C5H5N5O (P21/c) was studied in r2SCAN+rVV10, where its energy above hull equals 152 meV/atom, its cohesive energy equals 4.99 eV/atom and its density equals 1.72 g/cm³.
Si3Tb4Zn (Pmm2, No. 25) was studied in DFT-r2SCAN, where its volume equals 22 Å³/atom.
Within DFT-r2SCAN, antimony substituted for germanium or silicon at the interface of Si0.5Ge0.5 grown on Si(001) (impurity sheet density 1.69×10¹⁴ cm⁻²) (remark: the alloy is an ordered stand-in) is found to have an energy relative to the main interface site (in place of Si, in the interior of Si0.5Ge0.5) of 0.07 eV and an energy relative to the main interface site (in place of Ge, in the interior of Si0.5Ge0.5) of 0.06 eV.
Within r2SCAN+rVV10, As3In4S (I-42m, No. 121) is found to have a bulk modulus of 53 GPa.
FeCo2Ga (Fm-3m) was studied in PBEsol+DMFT, where its largest lasting moment of a d shell in the paramagnet equals 2.595 μB and its largest instantaneous moment of a d shell equals 2.797 μB.
Within r2SCAN+U, a (100)-oriented FeGa4NaO8 surface (Pm, No. 6) (remark: may be polar) is found to have a surface energy of 1.4 J/m2.
cubic BaSe(100) on an orthorhombic GeAsSe(001) substrate was studied in r2SCAN+rVV10 with HSE06 band edges, where its valence offset (film less substrate) equals 1.03 eV and its conduction offset (film less substrate) equals 1.42 eV.
Within DFT-HSE06, As3O12Sr2Ta (P-31m, No. 162) is found to have a theoretical band gap of 5.0 eV.